Simulation summary

CsBeI₃ (cesium beryllium iodide) (space group Immm, No. 71) was studied in r2SCAN+rVV10, where its magnetic moment equals 0.00 μB per formula unit.

Within r²SCAN, Li₂AuP (lithium gold phosphide) (space group F-43m, No. 216) is found to have a magnetic moment of 0.00 μB per formula unit.

Within r2SCAN+rVV10, Sc₃Si₄Bi₃ (space group P2/m, No. 10) is found to have a magnetic moment of 0.00 μB per formula unit.

Within PBE, antiperovskite MgCo₃C (space group Pm-3m, No. 221) (remark: other calculations of this phase find no net moment) is found to have a magnetic moment of 1.05 μB per formula unit.

FeNi₂MgN (iron nickel magnesium nitride) (space group P4/mmm, No. 123) was studied in PBEsol+SOC (remark: another spin order may be lower), where its magnetic moment equals 1.71 μB per formula unit.

Within r²SCAN, Fe₃Al₂Ge (iron aluminum germanide) (space group P6₃/mmc, No. 194) is found to have a magnetic moment of 0.00 μB per formula unit.

tetragonal BaO₂ (space group I4/mmm, No. 139) was studied in PBE0, where its magnetic moment equals 0.00 μB per formula unit.

Within r²SCAN, RhIrBeB2 (space group P4/nmm) is found to have a magnetic moment of 0.00 μB per formula unit.

La2IrPd3Ge4 (space group P4mm) was studied in r²SCAN, where its magnetic moment equals 0.00 μB per formula unit.

Ni₂AsSe₃ (space group P-3m1, No. 164) was studied in r2SCAN+rVV10, where its magnetic moment equals 0.00 μB per formula unit.

Within r²SCAN, the Co-Sn compound Co₂Sn₃ (space group R-3c, No. 167) is found to have a magnetic moment of 1.65 μB per formula unit.

Cd₃P₂ (cadmium phosphide) (space group R-3, No. 148) was studied in r²SCAN, where its magnetic moment equals 0.00 μB per formula unit.

orthorhombic LuCrO₃ was studied in r²SCAN, where its magnetic moment equals 0.00 μB per formula unit.

Within PBEsol, Cr₆AlGa₂C₃ (chromium aluminum gallium carbide) (space group C2/m, No. 12) (remark: another spin order may be lower) is found to have a magnetic moment of 4.01 μB per formula unit.

Within r2SCAN+rVV10, Ba₃MnSe₅ (barium manganese selenide) (space group P6₃/m, No. 176) is found to have a magnetic moment of 0.00 μB per formula unit.

K₂Ni₂HfSe₄ (potassium nickel hafnium selenide) (space group P-1, No. 2) was studied in r²SCAN, where its magnetic moment equals 0.00 μB per formula unit.

MgCd2Ni2O5 (space group Cm) was studied in PBEsol (remark: another spin order may be lower), where its magnetic moment equals 1.47 μB per formula unit.

Within PBEsol, the Ca-Sm-Rh compound Ca₂SmRh₂ (space group C2/m, No. 12) (remark: 4f moments left out) is found to have a magnetic moment of 0.00 μB per formula unit.

Within PBE, TiBiFe₂O₆ (titanium bismuth iron oxide) (space group R3, No. 146) is found to have a magnetic moment of 0.14 μB per formula unit.

quaternary Heusler MnCoNiSn (space group F-43m, No. 216) was studied in LDA+SOC, where its magnetic moment equals 4.63 μB per formula unit.

C14 HfAl₂ was studied in r²SCAN, where its magnetic moment equals 0.00 μB per formula unit.

H4MnO2Br2 (space group C2/m) was studied in RPBE (remark: other calculations of this phase find no net moment), where its magnetic moment equals 5.00 μB per formula unit.

SnTe (tin telluride) (space group P2₁3, No. 198) was studied in HSEsol, where its magnetic moment equals 0.00 μB per formula unit.

CrAg2 (space group I4/mmm) was studied in PBEsol+SOC, where its magnetic moment equals 0.00 μB per formula unit.

Within r²SCAN, MgMnRhCu (space group I-4m2) is found to have a magnetic moment of 0.00 μB per formula unit.

NpMn2Si2 (space group I4/mmm) was studied in LDA (remark: other calculations of this phase find no net moment), where its magnetic moment equals 6.50 μB per formula unit.

Within r²SCAN, LuCuB₅O₁₀ (space group Ibam, No. 72) is found to have a magnetic moment of 1.00 μB per formula unit.

Within r²SCAN, SrAgAsO₄ (space group Cmcm, No. 63) is found to have a magnetic moment of 0.00 μB per formula unit.

Sr₂MnO₃ (strontium manganese oxide) (space group Pca2₁, No. 29) was studied in r²SCAN, where its magnetic moment equals 0.00 μB per formula unit.

Within r2SCAN+U, K₄MnCl₆ (potassium manganese chloride) (space group Im-3m, No. 229) (remark: the magnetic order is undecided) is found to have a magnetic moment of 0.00 μB per formula unit.

Within PBEsol, the Co-Ni-Ag compound Co₃Ni₂Ag₃ (space group Cmmm, No. 65) (remark: another spin order may be lower) is found to have a magnetic moment of 6.18 μB per formula unit.

Within r²SCAN, Fe₃W₇N₁₂ (iron tungsten nitride) (space group C2/m, No. 12) (remark: the magnetic order is undecided) is found to have a magnetic moment of 11.86 μB per formula unit.